First-principles data

r2SCAN, harmonic run on V2AlB6 (P6/mmm) finished: r2SCAN-calculated lowest optical vibrational frequency at Γ (minus sign for imaginary modes) = 279 1/cm, highest zone-centre mode frequency from r²SCAN, neglecting LO–TO splitting = 964 1/cm, DFT (r2SCAN) frequency of the lowest-lying period-doubling lattice mode (imaginary taken as negative) = 195 1/cm, frequency of the most unstable phonon mode from r2SCAN (negative, or 0 if all modes are stable) = 0 1/cm, highest phonon frequency calculated with r2SCAN = 964 1/cm, average phonon frequency (r2SCAN) = 542 1/cm
r2SCAN, harmonic run on cubic TiCu4Ag (No. 216) finished: r2SCAN-calculated lowest optical vibrational frequency at Γ (minus sign for imaginary modes) = 97 1/cm, highest zone-centre mode frequency from r²SCAN, neglecting LO–TO splitting = 357 1/cm, DFT (r2SCAN) frequency of the lowest-lying period-doubling lattice mode (imaginary taken as negative) = 81 1/cm, frequency of the most unstable phonon mode from r2SCAN (negative, or 0 if all modes are stable) = 0 1/cm, highest phonon frequency calculated with r2SCAN = 357 1/cm, average phonon frequency (r2SCAN) = 166 1/cm